Compound; Space group; Functional; Maximum local magnetic moment [μB]; Saturation magnetisation μ_0M_s [T]; E(lowest non-FM order) − E(FM) [meV per magnetic atom]
K2Y2FeO5; No. 1; r2SCAN+U; 3.33; 0.00; -56